{"compound": "IrF3", "space_group": "R-3c, rhombohedral", "system": "n-type carriers", "method": "r²SCAN+SOC", "remark": "The undoped crystal's own electrons and holes change the coefficient by 10 μV/K or more up to 10¹⁸ per cm³ at 900 K, and the second set's often at heavier doping and lower temperature too. Those values hang on the gap, and on giving electrons and holes the same relaxation time. r2SCAN usually makes a gap too narrow. HSE06 gives these bands a gap of 3.11 eV", "Seebeck coefficient at 900 K (doping 1e+18 per cm³) [μV/K]": -885, "Seebeck coefficient at 900 K (doping 1e+19 per cm³) [μV/K]": -696, "Seebeck coefficient at 900 K (doping 1e+20 per cm³) [μV/K]": -498, "Seebeck coefficient at 900 K (doping 1e+21 per cm³) [μV/K]": -299}
{"compound": "Ba2Ag2TeSF2", "space_group": "P4mm, tetragonal", "system": "n-type carriers", "method": "r²SCAN+SOC", "Seebeck coefficient at 900 K (doping 1e+18 per cm³) [μV/K]": -515, "Seebeck coefficient at 900 K (doping 1e+19 per cm³) [μV/K]": -320, "Seebeck coefficient at 900 K (doping 1e+20 per cm³) [μV/K]": -144}
{"compound": "MgHfO3", "space_group": "R3c, rhombohedral", "system": "n-type carriers", "method": "HSE06+SOC", "Seebeck coefficient at 900 K (doping 1e+18 per cm³) [μV/K]": -837, "Seebeck coefficient at 900 K (doping 1e+19 per cm³) [μV/K]": -639, "Seebeck coefficient at 900 K (doping 1e+20 per cm³) [μV/K]": -441, "Seebeck coefficient at 900 K (doping 1e+21 per cm³) [μV/K]": -250}
{"compound": "RbVO2(IO3)2", "space_group": "P-1, triclinic", "system": "free holes", "method": "r²SCAN+SOC", "remark": "The holes are so heavy that they may hop rather than move in bands, which the calculation assumes", "Seebeck coefficient at 900 K (doping 1e+18 per cm³) [μV/K]": 808, "Seebeck coefficient at 900 K (doping 1e+19 per cm³) [μV/K]": 610, "Seebeck coefficient at 900 K (doping 1e+20 per cm³) [μV/K]": 412, "Seebeck coefficient at 900 K (doping 1e+21 per cm³) [μV/K]": 217}
{"compound": "Tl2CdGeTe4", "space_group": "I-42m", "system": "electrons", "method": "HSE06+SOC", "Seebeck coefficient at 900 K (doping 1e+18 per cm³) [μV/K]": -207, "Seebeck coefficient at 900 K (doping 1e+19 per cm³) [μV/K]": -409, "Seebeck coefficient at 900 K (doping 1e+20 per cm³) [μV/K]": -250, "Seebeck coefficient at 900 K (doping 1e+21 per cm³) [μV/K]": -86}
{"compound": "RbLaS2", "space_group": "R-3m, rhombohedral", "system": "n-type carriers", "method": "HSE06+SOC", "Seebeck coefficient at 900 K (doping 1e+18 per cm³) [μV/K]": -686, "Seebeck coefficient at 900 K (doping 1e+19 per cm³) [μV/K]": -488, "Seebeck coefficient at 900 K (doping 1e+20 per cm³) [μV/K]": -292, "Seebeck coefficient at 900 K (doping 1e+21 per cm³) [μV/K]": -120}
{"compound": "β-CdUO4", "system": "free holes", "method": "HSE06+SOC", "Seebeck coefficient at 900 K (doping 1e+18 per cm³) [μV/K]": 857, "Seebeck coefficient at 900 K (doping 1e+19 per cm³) [μV/K]": 659, "Seebeck coefficient at 900 K (doping 1e+20 per cm³) [μV/K]": 460, "Seebeck coefficient at 900 K (doping 1e+21 per cm³) [μV/K]": 261}
{"compound": "Sr4N2S", "space_group": "Cmcm, orthorhombic", "system": "n-type carriers", "method": "r²SCAN+SOC", "remark": "The undoped crystal's own electrons and holes change the coefficient by 10 μV/K or more up to 10¹⁸ per cm³ at 900 K, and the second set's often at heavier doping and lower temperature too. Those values hang on the gap, and on giving electrons and holes the same relaxation time. r2SCAN usually makes a gap too narrow. HSE06 gives these bands a gap of 1.32 eV", "Seebeck coefficient at 900 K (doping 1e+18 per cm³) [μV/K]": -453, "Seebeck coefficient at 900 K (doping 1e+19 per cm³) [μV/K]": -313, "Seebeck coefficient at 900 K (doping 1e+20 per cm³) [μV/K]": -142}
{"compound": "ThAs2", "space_group": "Pnma, orthorhombic", "system": "n-type carriers", "method": "HSE06+SOC", "Seebeck coefficient at 900 K (doping 1e+18 per cm³) [μV/K]": 34, "Seebeck coefficient at 900 K (doping 1e+19 per cm³) [μV/K]": 32, "Seebeck coefficient at 900 K (doping 1e+20 per cm³) [μV/K]": 3, "Seebeck coefficient at 900 K (doping 1e+21 per cm³) [μV/K]": -63}
{"compound": "Ag2TeS3", "space_group": "Cc", "system": "holes", "method": "r²SCAN+SOC", "Seebeck coefficient at 900 K (doping 1e+18 per cm³) [μV/K]": 782, "Seebeck coefficient at 900 K (doping 1e+19 per cm³) [μV/K]": 589, "Seebeck coefficient at 900 K (doping 1e+20 per cm³) [μV/K]": 392, "Seebeck coefficient at 900 K (doping 1e+21 per cm³) [μV/K]": 203}
{"compound": "CaInBr3", "space_group": "Cmcm, orthorhombic", "system": "n-type carriers", "method": "r²SCAN+SOC", "Seebeck coefficient at 900 K (doping 1e+18 per cm³) [μV/K]": -702, "Seebeck coefficient at 900 K (doping 1e+19 per cm³) [μV/K]": -505, "Seebeck coefficient at 900 K (doping 1e+20 per cm³) [μV/K]": -316, "Seebeck coefficient at 900 K (doping 1e+21 per cm³) [μV/K]": -152}
{"compound": "SnS", "space_group": "Cmcm, orthorhombic", "system": "free holes", "method": "HSE06+SOC", "Seebeck coefficient at 900 K (doping 1e+18 per cm³) [μV/K]": 698, "Seebeck coefficient at 900 K (doping 1e+19 per cm³) [μV/K]": 508, "Seebeck coefficient at 900 K (doping 1e+20 per cm³) [μV/K]": 310, "Seebeck coefficient at 900 K (doping 1e+21 per cm³) [μV/K]": 122}
{"compound": "CaZrO3", "space_group": "R3c", "system": "electrons", "method": "r²SCAN+SOC", "Seebeck coefficient at 900 K (doping 1e+18 per cm³) [μV/K]": -814, "Seebeck coefficient at 900 K (doping 1e+19 per cm³) [μV/K]": -616, "Seebeck coefficient at 900 K (doping 1e+20 per cm³) [μV/K]": -418, "Seebeck coefficient at 900 K (doping 1e+21 per cm³) [μV/K]": -228}
{"compound": "NaSmS2", "space_group": "R-3m, rhombohedral", "system": "n-type carriers", "method": "r²SCAN+SOC", "Seebeck coefficient at 900 K (doping 1e+18 per cm³) [μV/K]": -678, "Seebeck coefficient at 900 K (doping 1e+19 per cm³) [μV/K]": -480, "Seebeck coefficient at 900 K (doping 1e+20 per cm³) [μV/K]": -286, "Seebeck coefficient at 900 K (doping 1e+21 per cm³) [μV/K]": -118}
{"compound": "Ti3SnO8", "space_group": "P2, monoclinic", "system": "n-type carriers", "method": "r²SCAN+SOC", "Seebeck coefficient at 900 K (doping 1e+18 per cm³) [μV/K]": -746, "Seebeck coefficient at 900 K (doping 1e+19 per cm³) [μV/K]": -548, "Seebeck coefficient at 900 K (doping 1e+20 per cm³) [μV/K]": -352, "Seebeck coefficient at 900 K (doping 1e+21 per cm³) [μV/K]": -173}
{"compound": "Ca3SiN3F", "space_group": "C2/c, monoclinic", "system": "n-type carriers", "method": "r²SCAN+SOC", "Seebeck coefficient at 900 K (doping 1e+18 per cm³) [μV/K]": -571, "Seebeck coefficient at 900 K (doping 1e+19 per cm³) [μV/K]": -375, "Seebeck coefficient at 900 K (doping 1e+20 per cm³) [μV/K]": -196, "Seebeck coefficient at 900 K (doping 1e+21 per cm³) [μV/K]": -94}
{"compound": "Cs2TlBiF6", "space_group": "Fm-3m, cubic", "system": "n-type carriers", "method": "HSE06+SOC", "Seebeck coefficient at 900 K (doping 1e+18 per cm³) [μV/K]": -538, "Seebeck coefficient at 900 K (doping 1e+19 per cm³) [μV/K]": -342, "Seebeck coefficient at 900 K (doping 1e+20 per cm³) [μV/K]": -162}
{"compound": "Cd4BeS5", "space_group": "I-4", "system": "electrons", "method": "r²SCAN+SOC", "Seebeck coefficient at 900 K (doping 1e+18 per cm³) [μV/K]": -433, "Seebeck coefficient at 900 K (doping 1e+19 per cm³) [μV/K]": -242, "Seebeck coefficient at 900 K (doping 1e+20 per cm³) [μV/K]": -91}
{"compound": "Zn(NO3)2", "space_group": "R-3, rhombohedral", "system": "free holes", "method": "HSE06+SOC", "remark": "The holes are so heavy that they may hop rather than move in bands, which the calculation assumes", "Seebeck coefficient at 900 K (doping 1e+18 per cm³) [μV/K]": 839, "Seebeck coefficient at 900 K (doping 1e+19 per cm³) [μV/K]": 641, "Seebeck coefficient at 900 K (doping 1e+20 per cm³) [μV/K]": 442, "Seebeck coefficient at 900 K (doping 1e+21 per cm³) [μV/K]": 242}
{"compound": "LaTiAsO2", "space_group": "Cmcm, orthorhombic", "system": "free holes", "method": "r²SCAN+SOC", "remark": "The undoped crystal's own electrons and holes change the coefficient by 10 μV/K or more up to 10¹⁹ per cm³ at 300 K, up to 10²⁰ at 600 K and up to 10²⁰ at 900 K, and the second set's often at heavier doping and lower temperature too. Those values, of which some even have their sign reversed, hang on the overlap, and on giving electrons and holes the same relaxation time. r2SCAN can close a real gap. HSE06 gives these bands a gap of 0.04 eV", "Seebeck coefficient at 900 K (doping 1e+18 per cm³) [μV/K]": -16, "Seebeck coefficient at 900 K (doping 1e+19 per cm³) [μV/K]": -7, "Seebeck coefficient at 900 K (doping 1e+20 per cm³) [μV/K]": 52}
{"compound": "AgCd2AlS4", "space_group": "I-42m, tetragonal", "system": "n-type carriers", "method": "HSE06+SOC", "Seebeck coefficient at 900 K (doping 1e+18 per cm³) [μV/K]": -441, "Seebeck coefficient at 900 K (doping 1e+19 per cm³) [μV/K]": -248, "Seebeck coefficient at 900 K (doping 1e+20 per cm³) [μV/K]": -93}
{"compound": "Cu2Ga2Se3S", "space_group": "C2", "system": "electrons", "method": "r²SCAN+SOC", "remark": "The undoped crystal's own electrons and holes change the coefficient by 10 μV/K or more up to 10¹⁸ per cm³ at 900 K, and the second set's often at heavier doping and lower temperature too. Those values hang on the gap, and on giving electrons and holes the same relaxation time. r2SCAN usually makes a gap too narrow. HSE06 gives these bands a gap of 1.51 eV", "Seebeck coefficient at 900 K (doping 1e+18 per cm³) [μV/K]": -343, "Seebeck coefficient at 900 K (doping 1e+19 per cm³) [μV/K]": -186, "Seebeck coefficient at 900 K (doping 1e+20 per cm³) [μV/K]": -73}
{"compound": "Cs2S2", "space_group": "Immm, orthorhombic", "system": "n-type carriers", "method": "r²SCAN+SOC", "Seebeck coefficient at 900 K (doping 1e+18 per cm³) [μV/K]": -657, "Seebeck coefficient at 900 K (doping 1e+19 per cm³) [μV/K]": -459, "Seebeck coefficient at 900 K (doping 1e+20 per cm³) [μV/K]": -265, "Seebeck coefficient at 900 K (doping 1e+21 per cm³) [μV/K]": -102}
{"compound": "BaHfOS2", "space_group": "P4/mmm", "system": "holes", "method": "HSE06+SOC", "Seebeck coefficient at 900 K (doping 1e+18 per cm³) [μV/K]": 737, "Seebeck coefficient at 900 K (doping 1e+19 per cm³) [μV/K]": 540}